Simulation summary

| Formula | Space group | Case | Method | Remark | Result |
|---|---|---|---|---|---|
| Rb2Mo(IO3)6 | R-3 | - | DFT (r2SCAN) | - | electric field gradient Vzz at Rb 4.11 ×10²¹ V/m²; ηQ(Rb) 0.00; absolute value of the nuclear quadrupole coupling constant of rubidium 13.3 MHz; frequency of the uppermost Rb NQR line 6.63 MHz; electric field gradient Vzz at Mo 14.5 ×10²¹ V/m²; ηQ(Mo) 0.00 |
| Sc2Rh4InAl | P4/mmm | - | DFT (r2SCAN) | - | elastic constant C11 288 GPa; elastic constant C12 107 GPa; elastic constant C13 121 GPa; elastic constant C33 274 GPa; elastic constant C44 91.9 GPa; elastic constant C66 88.9 GPa |
| C14H15ClO2S | P-1 | - | r2SCAN+rVV10 shifted to the HSE06 gap | - | long-wavelength limit of the optical refractive index n∞ 1.78; optical permittivity ε_opt 3.17; 589 nm refractive index 1.82; static electronic birefringence 0.280; birefringence at a wavelength of 589 nm 0.324; Abbe number (νd) 25 |
| monoclinic NbAs2(10-1)/tetragonal Ba3TiS5(001) interface | - | - | r2SCAN+rVV10 | this method failed a lab check: work of separation | separation work 0.775 J/m^2 |
| 3R-AgRhO2 | - | Er on Ag's site, in the growth that favours it most | r2SCAN with HSE06 band edges | further charges may be stable | defect formation energy at mid-gap 5.15 eV |
| La3AgSnS7 | P63 | - | DFT (r2SCAN) | signs depend on the cell's orientation | purely electronic Pockels coefficient r13 -0.54 pm/V; purely electronic Pockels coefficient r51 -0.54 pm/V; purely electronic Pockels coefficient r33 0.33 pm/V; purely electronic Pockels coefficient r41 0.00 pm/V |
| Sr2Al2GeO7 | P21 | - | DFT (r2SCAN) | - | max. polar LO freq. 903 cm⁻¹ |
| CaFeV(P2O7)2 | P1 | - | r2SCAN+U | - | total magnetic moment per atom 0.14 μB/atom |
| LaSbS2Br2 | P21/c | self-trapped hole | r2SCAN+rVV10 | - | self-trapping energy 0.19 eV; trap level above the valence band edge 0.77 eV; strain energy of the distorted lattice 0.58 eV |
| MgLa2Zn(110) surface | Fm-3m | 5.4 Å thick layer | hybrid DFT (HSE06) | - | electronic DOS in a window of about ±0.2 eV centered on the Fermi energy 1.098 states/eV per atom |
| 3C-Ag(100)/cubic BaS(100) interface | - | - | r2SCAN+rVV10 | - | smallest cross-interface atomic separation 2.82 Å; interfacial dipole 1.72 eV |
| BaBiNbO6 | P-31c | - | hybrid DFT (HSE06) | - | calculated min. direct gap 2.90 eV; calculated energy gap including spin-orbit interaction 2.87 eV; calculated minimum direct band gap with spin-orbit coupling 2.90 eV |
| Ba2AuGa3Al4 | P-4m2 | - | DFT (r2SCAN) | - | bulk modulus K 59 GPa |
| SrLa4In5 | P4/mmm | - | DFT (r2SCAN) | - | ΔEf -0.61 eV atom⁻¹ |
| IrO(Se2O5)(SeO3) | Cc | - | r2SCAN+rVV10 | - | avg. Bader charge (Ir) 2.21 e; avg. Bader charge (Se) 2.11 e; avg. Bader charge (O) -0.95 e |
| Sr2Pd6SnB | R-3m | - | DFT (r2SCAN) | metallic, and in good metals electrons carry most of the heat | B/G 2.80; longitudinal speed of sound 4.22 km/s; transverse elastic wave velocity vt 2.08 km/s; vm 2.33 km/s; θD 258 K; theoretical minimum κL 0.64 W/m-K |
| SrSbS2Cl | C2/m | - | DFT (r2SCAN) | - | atomic volume 29.2 A^3/atom |
| Zr2AuGa2 | C2/m | - | DFT (r2SCAN) | - | optical dielectric constant (real part, 633 nm) 1.4; imaginary relative permittivity (2nk) at 633 nm 17 |
| Pd7GeSb2 | I4/mmm | - | DFT (r2SCAN) | - | atomic volume 17.4 A^3/atom |
| NaSn5 | P-421m | - | DFT (r2SCAN) | - | atomic volume 30.1 A^3/atom |
| rubidium aluminate (RbAlO2) | I-42d | - | hybrid DFT (HSE06) | - | lattice constant a 5.609 Å; lattice parameter c 7.914 Å; crystallographic density Dx 3.854 g/cm^3; average nearest-neighbor distance 2.061 Å |
| CaPdSn4 | Cmmm | - | DFT (r2SCAN) | - | electric field gradient Vzz at Ca -0.36 ×10²¹ V/m²; ηQ(Ca) 0.63; absolute value of the nuclear quadrupole coupling constant of calcium 0.356 MHz; frequency of the uppermost Ca NQR line 0.073 MHz; electric field gradient Vzz at Pd 2.58 ×10²¹ V/m²; ηQ(Pd) 0.01 |
| K3Na3GeI8 | R-3m | - | r2SCAN+rVV10 | - | dNN(Ge–I) 3.05 Å; dNN(Na–I) 3.20 Å; dNN(K–I) 3.45 Å |
| Au9Zn4 | I4/m | - | DFT (r2SCAN) | - | Au 5d projected DOS at the Fermi level (states/eV per Au atom) 0.077; Zn 3d projected DOS at the Fermi level (states/eV per Zn atom) 0.005 |